DFT results

With r²SCAN+D3(BJ), we obtain for ZrW2O8 (P-3m1, #164) (remark: doubtful: it relaxed to a cell whose proportions differ from the given one's by over 8%) a unit cell volume of 174.5 Å³, a number of formula units Z of 1 and a volume per atom of 15.87 Å³.

With HSE06+D3(BJ), we obtain for La4AsPCl4 (C2/m, #12) a unit cell volume of 554.1 Å³ and a number of formula units Z of 2.

With r2SCAN meta-GGA, we obtain for wurtzite HgS a unit cell volume (Z = 2) of 104.7 Å³.

Calculations on CuScSi2O6 (R32, #155) with HSE06 hybrid DFT yield a unit cell volume (hexagonal axes) of 254.7 Å³ and a number of atoms in the cell of 30.

With r²SCAN+rVV10, we obtain for Sr2CuAuAs2 (Pmmn) a unit cell volume of 278.0 Å³ and a number of formula units Z of 2.

Calculations on V2W2Mo3 (C2/m) with DFT (PBEsol) yield a unit cell volume of 206.8 Å³ and a number of atoms in the cell of 14.

Calculations on Ir2Ni3 (I4/mmm, #139) with PET-OMat-S (machine-learned potential) yield a unit cell volume (Z = 2) of 123.8 Å³.

Calculations on Rh5Pt3Ge4 (Pm) with r2SCAN meta-GGA yield a unit cell volume of 173.5 Å³ and a number of formula units Z of 1.

Calculations on Fe5Si2B (I4/mcm, #140) with r2SCAN meta-GGA yield a unit cell volume (32 atoms) of 334.7 Å³.

With DFT (PBEsol), we obtain for Si2CGe (P-4m2, #115) a unit cell volume (8 atoms) of 120.8 Å³ and a volume per atom of 15.10 Å³.

Calculations on Ti2Ta2C3 (C2/m, #12) with DFT (PBEsol) yield a unit cell volume of 164.0 Å³ and a number of formula units Z of 2.

Calculations on Y2SeH4 (R-3m, #166) with r²SCAN+D3(BJ) yield a unit cell volume (hexagonal axes) of 259.8 Å³ and a number of formula units Z of 3.